Ta2Hf2C3 (space group R3m) was studied in PET-OMAD-S (machine-learned potential), where its unit cell volume (hexagonal axes) equals 272.1 Å³ and its number of formula units Z equals 3. Within r2SCAN+rVV10, Bi4ZrScY2 (space group P2/m) is found to have a volume of the conventional unit cell of 229.5 Å³ and a number of formula units Z of 1. Within PET-MAD-S 1.6 (machine-learned potential), V2InC (space group P63/mmc) is found to have a unit cell volume of 106.7 Å³ and a number of formula units Z of 2. ordered MgSe0.75S0.25 (space group R3m) was studied in r2SCAN+rVV10, where its conventional cell volume (hexagonal axes) equals 601.2 Å³ and its number of atoms in the cell equals 24. CuBaB2O5 (space group C2) was studied in revPBE, where its unit-cell volume equals 256.1 Å³ and its number of formula units Z equals 2. Within WC, AlIn5N3P3 (space group P3m1) is found to have a cell volume (12 atoms) of 235.8 Å³. Li3SbS4 (space group P-43m) was studied in r2SCAN+SOC, where its unit cell volume (Z = 1) equals 173.2 Å³. BeScAlTiO6 (space group Pna21) was studied in DFT-r2SCAN, where its conventional cell volume (40 atoms) equals 386.4 Å³. Within DFT-r2SCAN, MnNb2B2 (space group P4/mbm) is found to have a cell volume (10 atoms) of 115.1 Å³. Ga2SiSe (space group Cm) was studied in r2SCAN-L, where its conventional cell volume equals 187.2 Å³ and its number of formula units Z equals 2. Within DFT-r2SCAN, Pr2Mg5Bi5 (space group R-3m) is found to have a unit cell volume (hexagonal axes) of 1084 Å³ and a number of atoms in the cell of 36. Ga5InAs3Sb3 (space group P3m1) was studied in WC, where its unit-cell volume (12 atoms) equals 323.8 Å³ and its volume per atom equals 26.98 Å³.